Task: estimate the HSE06 result for ZnGeAs₂(100) on top of Ga₂AsP(001) [zincblende (100)], coincidence cell 3 (remark: not checked against measurements).
Answer: valence band lineup (film measured from the substrate) 0.28 eV and conduction band lineup (film measured from the substrate) -0.44 eV